Calculated properties

monoclinic Cu2(HF)2(HF2)F2 (space group No. 15) | r2SCAN + spin-orbit coupling | spin magnetisation: 0.09 T
tetragonal Al2CrS4 (space group No. 82) | r2SCAN | elastic constant (C11): 75.6 GPa | elastic constant (C12): 30.0 GPa | elastic constant (C13): 36.2 GPa | elastic constant (C33): 47.4 GPa | elastic constant (C44): 29.3 GPa | elastic constant (C66): 24.0 GPa
LaAl0.25Lu0.75O3/KTa0.5Nb0.5O3 on BaTiO3(001) | a dielectric-dependent hybrid + spin-orbit coupling | hole barrier from the first layer into the second: 0.467 eV | calculated first layer's gap: 6.355 eV | calculated second layer's gap: 3.287 eV
monoclinic C7H8N4Te (space group No. 4), -1% biaxial strain in the (010) plane | rVV10 (remark: doubtful) | mean electron mass: 4.28 m_e
AgAuTe2 (space group Immm) | r2SCAN+rVV10 | interband ε2 (3 eV): 9.4 | interband ε2 (5 eV): 8.0
beta-trilithium tantalate, electrons as charge carriers | HSE06 + spin-orbit coupling | Seebeck coefficient at 300 K (doping 1e+18 per cm³): -611 μV/K | Seebeck coefficient at 300 K (doping 1e+19 per cm³): -414 μV/K | Seebeck coefficient at 300 K (doping 1e+20 per cm³): -236 μV/K | Seebeck coefficient at 300 K (doping 1e+21 per cm³): -114 μV/K
(ZrO2)0.675(Ta2O5)0.225(Al2O3)0.099 glass | r2SCAN+rVV10 (remark: a learned potential made the glass) | Cahill-Pohl minimum thermal conductivity at 300 K: 0.95 W/(m K) | Cahill-Pohl minimum thermal conductivity at high temperature: 1.1 W/(m K) | longitudinal speed of sound: 5.11 km/s | transverse speed of sound: 2.69 km/s
film of chromium antimonide (10-11) [P6_3/mmc] on boron nitride (0001) [P6_3/mmc] | r2SCAN+rVV10 (remark: this method failed a lab check: work of separation) | work of separation: 0.535 J/m²
hexagonal Nb3VS6 (space group No. 182), dilute Si impurity | r2SCAN (remark: it replaces V) | heat of solution at saturation: 1.11 eV | change of volume: 2.5 Å³ per solute atom
monoclinic C13H20O7 (space group No. 4) | r2SCAN+rVV10 | calculated least direct gap: 4.94 eV
tetragonal ordered InBr0.5Cl0.5 (space group No. 123), 1 + 1 superlattice | PET-OMat-S (machine-learned potential) | energy of formation: -0.86 eV/atom
orthorhombic ordered GeS0.5Te0.5 (space group No. 26), isolated sheet, 1 layer | r2SCAN+rVV10 | calculated band gap: 1.16 eV
monoclinic ordered InTe0.5Se0.5 (space group No. 8), +3% uniaxial strain along [010], other dimensions held | r2SCAN+D3(BJ) (remark: doubtful: it relaxed to a cell whose proportions differ from the given one's by over 8%) | lowest optical phonon at the zone centre (negative if imaginary): 59.01 cm⁻¹
Mg2GeO4 (space group Imma), -1% uniaxial strain along [001] | r2SCAN+D3(BJ) | energy relative to the unstrained cell: 0.630 meV/atom | uniaxial stress, positive in tension: -1.999 GPa
monoclinic Sr4AsBr5 (space group No. 12) | r2SCAN+rVV10 | nearest neighbours (Sr–Br): 3.04 Å | nearest neighbours (Sr–As): 3.06 Å
K5Na3Mo4O16 (space group P1), Mg on Na's site, site 1a at 0.7 0.36 0.08 | r2SCAN with HSE06 band edges (remark: further charges may be stable) | emission width at 300 K (hole capture at charge 0): 0.75 eV